monoclinic indium niobium sulfide (In31NbS32) in Cm by r²SCAN → cell volume V (Z = 2) 3119 Å³, volume per atom 24.37 Å³
monoclinic Li2Mg6Al intermetallic in C2/m by r²SCAN → cell volume V 368.1 Å³, number of atoms in the cell 18, volume per atom 20.45 Å³
monoclinic scandium indium aluminum arsenide (Sc2InAl3As6) in Pm by r²SCAN → volume of the unit cell 238.1 Å³, number of formula units Z 1
hexagonal rhenium trioxide (ReO3) in P6_322 by r²SCAN → conventional cell volume (8 atoms) 90.40 Å³